Compound & Symmetry & Theory & Highest phonon energy [meV] \\
\hline
BiPtSe & P2_13 & PBEsol with spin–orbit coupling & 22 \\
RhHf2N2 & I4/mmm & PBEsol with spin–orbit coupling & 84 \\